First-principles data

Q: What does r2SCAN+U give for manganese cobaltite (P4_122)?
A: The unit cell volume is 289.2 Å³, the number of formula units Z is 4 and the volume per atom is 10.33 Å³.

Task: estimate the PBEsol+D3(BJ) result for Cs2SrCl4 (I4/mmm).
Answer: unit cell volume (Z = 2) 510.2 Å³

Task: estimate the r2SCAN result for PbUO2F4 (C2/m).
Answer: unit cell volume 269.9 Å³, number of formula units Z 2 and volume per atom 16.87 Å³

Task: estimate the PBEsol result for Fe2CoNi (P4/mmm).
Answer: unit cell volume 43.87 Å³, number of atoms in the cell 4 and volume per atom 10.97 Å³

Task: estimate the LDA result for Ge2SSe (R-3m).
Answer: volume of the unit cell (hexagonal axes) 236.3 Å³ and number of formula units Z 3

Q: What does PBEsol give for Ga2AlNAs2 (Cm)?
A: The conventional cell volume (12 atoms) is 218.2 Å³.

Q: What does rev-vdW-DF2 give for InSbTe (Pnma)?
A: The unit cell volume is 402.1 Å³ and the number of formula units Z is 4.

Q: What does r2SCAN give for CrMo2Co5 (Cmmm) (remark: doubtful)?
A: The unit cell volume is 191.0 Å³ and the number of atoms in the cell is 16.

Q: What does optB88-vdW give for Rb2YScS4 (P-3m1)?
A: The conventional cell volume (Z = 1) is 206.7 Å³.

Q: What does r2SCAN+D3(BJ) give for C4H4S2 (P21)?
A: The conventional cell volume is 278.6 Å³, the number of formula units Z is 2 and the volume per atom is 13.93 Å³.

Q: What does LDA give for BeZnSe2 (P-4m2)?
A: The volume of the unit cell (4 atoms) is 76.07 Å³.

Q: What does r2SCAN give for MgTi2NbN5 (Cm)?
A: The unit cell volume is 204.8 Å³ and the number of formula units Z is 2.

Task: estimate the r2SCAN result for K3TlO3 (P21/c).
Answer: volume of the conventional unit cell 573.4 Å³, number of atoms in the cell 28 and volume per atom 20.48 Å³

Task: estimate the PBE result for Mn10Ga3As3 (P-62m).
Answer: cell volume V (Z = 1) 220.8 Å³

Task: estimate the PBEsol result for rock-salt scandium monocarbide.
Answer: cell volume V (Z = 4) 99.78 Å³

Task: estimate the PBEsol result for In4Al2NAs5 (P3m1).
Answer: unit cell volume 288.2 Å³, number of formula units Z 1 and volume per atom 24.02 Å³

Q: What does r2SCAN+rVV10 give for CuGe2AsTe (P2_1/c)?
A: The cell volume is 478.4 Å³, the number of atoms in the cell is 20 and the volume per atom is 23.92 Å³.

Task: estimate the PBEsol result for zinc-blende gallium(III) phosphide.
Answer: volume of the conventional unit cell (Z = 4) 165.0 Å³

Q: What does r2SCAN give for CsZnCdBO3Cl2 (R3)?
A: The conventional cell volume (hexagonal axes, Z = 3) is 676.2 Å³.

Q: What does MACE-MPA-0 (machine-learned potential) give for IrPtCu2Al8 (C222)?
A: The unit cell volume (Z = 2) is 371.4 Å³.

Q: What does HSE06 give for ZnIn4P4Se (R3m)?
A: The unit cell volume (hexagonal axes) is 758.9 Å³ and the number of formula units Z is 3.

Task: estimate the r2SCAN result for Ru2GaGe (Fm-3m).
Answer: conventional cell volume (16 atoms) 215.7 Å³

Task: estimate the PET-OMAD-S (machine-learned potential) result for Hf4CuGeC2 (P-6m2).
Answer: volume of the unit cell (8 atoms) 122.7 Å³ and volume per atom 15.34 Å³

Task: estimate the PET-OMAD-S (machine-learned potential) result for ThMn12-type Be12Ti.
Answer: unit cell volume (26 atoms) 220.9 Å³